Simulation summary

Crystal & Symmetry & Method & √⟨v_F²⟩ [10⁵ m/s] & Plasma energy along the a direction [eV] & Plasma frequency for light polarized along b [eV] & Plasma frequency for light polarized along c [eV] \\
\hline
Mg₂InN & P6₃/mmc, #194 & r²SCAN & 7.74 & 5.80 & 5.80 & 2.04 \\